First-principles data

r²SCAN run on K2Sc2TiS6 (No. 12) finished: average net Bader charge per K atom = 0.83 e, average net Bader charge per Sc atom = 1.87 e, average net Bader charge per Ti atom = 1.93 e, average net Bader charge per S atom = -1.22 e
r2SCAN+rVV10 shifted to the HSE06 gap run on KSbBr4 (C2/c) finished: static index of refraction (electronic only) = 2.04, ε_inf = 4.16, refractive index at a wavelength of 589 nm = 2.16, zero-frequency electronic birefringence Δn(0) = 0.042, birefringence Δn at 589 nm = 0.055, Abbe value = 11